According to PBE, NdOs2Si2 (I4/mmm) has a volume of the conventional unit cell of 175.4 Å³ and a number of atoms in the cell of 10.

At the MACE-MPA-0 (machine-learned potential) level, Ta4NbMo5 (P4/mmm, tetragonal) shows a volume of the conventional unit cell of 169.0 Å³ and a number of formula units Z of 1.

At the r²SCAN level, NbVO5 (P4/nmm, tetragonal) shows a volume of the conventional unit cell of 187.6 Å³, a number of formula units Z of 2 and a volume per atom of 13.40 Å³.

According to r²SCAN, FeNiAs (P-62m) has a volume of the conventional unit cell (9 atoms) of 115.9 Å³ and a volume per atom of 12.88 Å³.

At the r²SCAN level, Cs2PBr5 (I4mm, tetragonal) shows a volume of the conventional unit cell of 630.6 Å³ and a number of formula units Z of 2.

According to PBEsol, EuMg2Ge2 (Fmmm, orthorhombic) has a volume of the conventional unit cell of 435.0 Å³ and a number of formula units Z of 4.

According to r²SCAN+U, Rb2CeMnO4 (P2/m, monoclinic) has a volume of the conventional unit cell (8 atoms) of 132.8 Å³.

According to PET-MAD-S 1.6 (machine-learned potential), Rb2SeCl6 (Fm-3m, cubic) has a volume of the conventional unit cell (Z = 4) of 1024 Å³.

At the PBE level, Ca2LaRuO6 (R-3, rhombohedral) shows a volume of the conventional unit cell (hexagonal axes) of 429.9 Å³ and a number of atoms in the cell of 30.

According to LDA, MgAgBi (F-43m) has a volume of the conventional unit cell (Z = 4) of 280.8 Å³.

At the MACE-MPA-0 (machine-learned potential) level, CdZnSe2 (P3m1) shows a volume of the conventional unit cell (12 atoms) of 322.2 Å³.

At the r²SCAN+U level, NaTiP2O7 (P21/c) shows a volume of the conventional unit cell (44 atoms) of 546.0 Å³.

At the PET-OMat-S (machine-learned potential) level, HfTiW2C3 (Cm, monoclinic) shows a volume of the conventional unit cell (Z = 2) of 169.0 Å³.

According to r²SCAN, Ge2TeSe (P6_3mc, hexagonal) has a volume of the conventional unit cell of 218.1 Å³, a number of formula units Z of 2 and a volume per atom of 27.26 Å³.

At the PBEsol level, Zn5S3Te2 (Imm2, orthorhombic) shows a volume of the conventional unit cell of 447.2 Å³ and a number of formula units Z of 2.

According to r²SCAN0, CaAlSiO4F (C2/c) has a volume of the conventional unit cell of 338.9 Å³ and a number of formula units Z of 4.

According to r²SCAN, Ta2PtAl3 (P6_3/mmc, hexagonal) has a volume of the conventional unit cell of 184.7 Å³, a number of formula units Z of 2 and a volume per atom of 15.39 Å³.

At the PBEsol level, SrZrPt2Bi2 (R3m, rhombohedral) shows a volume of the conventional unit cell (hexagonal axes) of 453.1 Å³ and a number of atoms in the cell of 18.

According to r²SCAN+rVV10, CsCl2 (I4/mmm) has a volume of the conventional unit cell of 444.7 Å³, a number of formula units Z of 4 and a volume per atom of 37.06 Å³.

According to r²SCAN+U, Sr2LaCoO5 (C2, monoclinic) has a volume of the conventional unit cell (Z = 4) of 517.7 Å³.

At the r²SCAN level, Ba2CuAu3P8 (C2, monoclinic) shows a volume of the conventional unit cell (28 atoms) of 636.6 Å³ and a volume per atom of 22.74 Å³.

According to WC, NbMoC2 (P4/mmm) has a volume of the conventional unit cell of 42.40 Å³ and a number of atoms in the cell of 4.

At the PET-MAD-S 1.6 (machine-learned potential) level, MgAu4In2 (I4/mmm) shows a volume of the conventional unit cell of 287.2 Å³ and a number of formula units Z of 2.

According to PBEsol, Rh4Co (R-3m, rhombohedral) has a volume of the conventional unit cell (hexagonal axes, 15 atoms) of 195.0 Å³.